With PBEsol, we obtain for neutral Si on the Fe site (14-fold site) in Al₂Fe₅Si in Fmmm, orthorhombic (32-atom cell) (remark: doubtful: the average over energy may be far from the value at the Fermi level itself, and can even change the other way) a density of states within about 0.4 eV of the Fermi level of 0.738 states/eV per atom.
With r2SCAN, we obtain for AlGaAg₃ in Cmcm, orthorhombic a resistivity times mean free path along worst axis of 18.2 ×10⁻¹⁶ Ω m².
With r2SCAN, we obtain for Nb₄Sr₅O₁₅ in P3̄c1, trigonal an electrons per atom (filled shells, Nb 4d) of 2.6, a band centre from the valence band top (filled shells, Nb 4d) of -3.25 eV, an electrons per atom (filled shells, O 2p) of 5.0 and a band centre from the valence band top (filled shells, O 2p) of -1.81 eV.
With r2SCAN+U, we obtain for NiN₂O₆ in R3̄, rhombohedral an electron density of states mass of 14 m_e, an effective density of conduction states at 300 K of 1.3e+21 per cm³, a distance to the next conduction band of its spin of 0.00 eV, a distance to the conduction bottom of the other spin of 0.06 eV, a hole mass of 4.0 m_e and a hole density of states mass of 2.5 m_e.
Calculations on Zn₃Sr₂Ba₂Si₅ in P6̄m2, hexagonal with r2SCAN yield an electrons per atom (filled shells, Ba 5p) of 6.0, a band centre from the Fermi level (filled shells, Ba 5p) of -13.62 eV, an electrons per atom (filled shells, Zn 3d) of 10, a band centre from the Fermi level (filled shells, Zn 3d) of -7.46 eV, an electrons per atom (filled shells, Si 3p) of 3.8 and a band centre from the Fermi level (filled shells, Si 3p) of -2.29 eV.
With r2SCAN+rVV10, we obtain for Zn2(O2)F4 in Cm an energy above hull of 73 meV/atom, a cohesive energy of 3.48 eV/atom and a density of 3.92 g/cm³.
Calculations on Ge₃Si₂C₃ in Fmm2, orthorhombic with HSE06 (remark: without LO-TO splitting) yield a highest zone-center phonon frequency of 744 cm⁻¹.
With HSE06, we obtain for the random-alloy phase of Ag₁.₅Cu₁.₅PS₄ in Pmn2₁, orthorhombic a gaps to the conduction edge at other points (near k = (0, 0, 0.4)) of 2.61 eV.
With r2SCAN, we obtain for BiOSe(112) surface in I4/mmm, tetragonal (Bi termination above Se) a calculated gap at face of 0.64 eV.
Calculations on MgZrCu4 in F-43m with r2SCAN yield a nearest neighbours (Cu–Cu) of 2.47 Å, a nearest neighbours (Mg–Cu) of 2.90 Å and a nearest neighbours (Zr–Cu) of 2.90 Å.
Calculations on U₃Rb₄Se₁₀ in I4/mmm, tetragonal with r2SCAN+rVV10 yield a states at Fermi level with spin-orbit coupling of 0.69 per eV per atom.
With r2SCAN+rVV10, we obtain for hcp Lu (0001)/cubic Si (111), lattice match 2 (remark: this method failed a lab check: work of separation) a work of separation of 3.36 J/m².
With r2SCAN+U, we obtain for brownmillerite Fe₂Ca₂O₅ an energy above hull of 0.0 meV/atom and a density of 4.03 g/cm³. Experimentally, it has a density of 4.02 g/cm³ (single crystal, X-ray density, X-ray diffraction).
With AM05, we obtain for TiCu₃ in Pmmn, orthorhombic (remark: doubtful: it includes the strain energy of another functional's geometry) a formation energy of -0.09 eV per atom.
With r2SCAN + SOC, we obtain for NiPd4Ag2 in Cmmm an orbital moments (spins along c, Ni) of 0.065 μB and an orbital moments (spins along a, Ni) of 0.065 μB.
With r2SCAN+rVV10, we obtain for Ga₂TeSe₂ in I4₁md, tetragonal a density of 4.98 g/cm³, an energy above competing phases of -10 meV/atom and a cohesive energy of 3.39 eV/atom.
With r2SCAN+rVV10, we obtain for GaIn₂BiSe₆ in C2/c, monoclinic a field gradient Vzz (Bi) of -10.1 ×10²¹ V/m², a field gradient's asymmetry (Bi) of 0.85, a quadrupole coupling size (Bi) of 103 MHz, a highest NQR line (Bi) of 16.1 MHz, a field gradient Vzz (In) of -12.8 ×10²¹ V/m² and a field gradient's asymmetry (In) of 0.54.
Calculations on HfCr₃Cu₂Se₈ in R3̄m, rhombohedral (at 600 K) with r2SCAN (remark: metallic, and in good metals electrons carry most of the heat; the lattice part leaves out scattering by electrons, so may be too high) yield a lattice thermal conductivity within one 100 nm grain (a) of 1.6 W/(m K), a lattice thermal conductivity within one 100 nm grain (b) of 1.6 W/(m K) and a lattice thermal conductivity within one 100 nm grain (c) of 1.3 W/(m K).
Calculations on Pd8Cu2Te in C2/m with r2SCAN yield a bulk modulus of 164 GPa.
Calculations on ZnGeSe₂ in P3m1, trigonal with HSE06 + SOC yield a undoped Seebeck coefficient (900 K) of -312 μV/K.
Calculations on NbHfSc₂Ge₂ in P4̄m2, tetragonal with HSE06 yield a calculated band gap of 0.00 eV.
Calculations on LiScP2O7 in P21 with r2SCAN yield a mean phonon frequency (Li) of 352 cm-1, a mean phonon frequency (Sc) of 291 cm-1, a mean phonon frequency (P) of 646 cm-1 and a mean phonon frequency (O) of 521 cm-1.
Calculations on Al₃PdSr in I4mm, tetragonal (+3.38% shear strain between [001] and [110]) with HISS yield a lowest optical phonon at the zone centre (negative if imaginary) of 106.4 cm⁻¹.
With r2SCAN+rVV10, we obtain for Cs₂Se₂O₅ in Cm, monoclinic a bulk modulus of 25 GPa.
With r2SCAN, we obtain for the (10-13) surface of LiSc3Ru2 in P-3m1 a work function of 3.46 eV.
With r2SCAN+rVV10, we obtain for Co₂Se in Cmcm, orthorhombic a field gradient Vzz (Se) of 2.10 ×10²¹ V/m² and a field gradient's asymmetry (Se) of 0.13.
Calculations on F on O's site in NaCaSiO3(OH) in P21 (site 2a at 0.18 0.0 0.8, in the growth that favours it most) with r2SCAN with HSE06 band edges yield a formation energy with Fermi level in mid gap of 1.56 eV.
With PBEsol, we obtain for La₂LiO₃ in Immm, orthorhombic a bulk modulus of 133 GPa.
With optPBE-vdW, we obtain for PdInO2 in P63/mmc a volume of 14.6 Å³ per atom.
Calculations on FeV2Se4 in Cm (at 600 K) with r2SCAN yield a cubic forces at classical thermal displacements percent of harmonic of 25, a four phonon percent of heat carrying phonons scattering of 13 and a tunnelling percent of conductivity of 15.
Calculations on FrCaP in P4/nmm with r2SCAN+rVV10 yield an electron density of states mass of 0.62 m_e, an effective density of conduction states at 300 K of 1.2e+19 per cm³, a distance to the next conduction band of 0.03 eV, a hole mass of 1.4 m_e, a hole density of states mass of 5.2 m_e and an effective density of valence states at 300 K of 3e+20 per cm³.
With r2SCAN, we obtain for Fr₃PoF₈ in I4̄2m, tetragonal a magnetisation of 0.045 T and a spin polarisation at Fermi level of 28 %.